Q: What does r²SCAN with HSE06 band edges give for a fluorine-for-oxygen substitution (FO) in monoclinic P₂Te₂O₉ (Cc) (lattice site 4a (0.07 0.09 0.17), growth environment most favourable for its incorporation) (remark: further charges may be stable)?
A: The defect formation energy with E_F halfway between the VBM and CBM is 0.76 eV.

Task: estimate the r²SCAN with HSE06 band edges result for a sulfur self-interstitial (Sᵢ) in tetragonal CdZnS₂ (P4̄m2) (at the defect's most favorable μ limit).
Answer: defect formation energy with E_F halfway between the VBM and CBM 1.50 eV

Q: What does r²SCAN with HSE06 band edges give for a vacancy on the oxygen sublattice (VO) in rhombohedral Sr₃MgPtO₆ (R3̄c) (at the defect's most favorable μ limit) (remark: further charges may be stable)?
A: The defect formation energy with E_F halfway between the VBM and CBM is 1.72 eV.

Q: What does r²SCAN with HSE06 band edges give for a vacancy on the arsenic sublattice (VAs) in cristobalite-type boron arsenate (at the defect's most favorable μ limit) (remark: further charges may be stable)?
A: The defect formation energy with E_F halfway between the VBM and CBM is 7.36 eV.

Task: estimate the r²SCAN with HSE06 band edges result for an antimony self-interstitial (Sbᵢ) in valentinite (antimony sesquioxide) (at the defect's most favorable μ limit).
Answer: defect formation energy with E_F halfway between the VBM and CBM 2.30 eV

Q: What does r²SCAN+rVV10 with HSE06 band edges give for a sulfur self-interstitial (Sᵢ) in rock-salt barium monosulfide (at the defect's most favorable μ limit) (remark: further charges may be stable)?
A: The defect formation energy with E_F halfway between the VBM and CBM is 1.36 eV.

Task: estimate the r²SCAN+rVV10 with HSE06 band edges result for a selenium-on-cadmium antisite defect (SeCd) in rhombohedral CdZnSe₂ (R3m) (at the defect's most favorable μ limit) (remark: further charges may be stable).
Answer: defect formation energy with E_F halfway between the VBM and CBM 1.51 eV

Q: What does r²SCAN with HSE06 band edges give for an oxygen-on-fluorine antisite defect (OF) in orthorhombic Sc(TeO₃)F (Pnna) (at the defect's most favorable μ limit) (remark: further charges may be stable)?
A: The defect formation energy with E_F halfway between the VBM and CBM is 0.39 eV.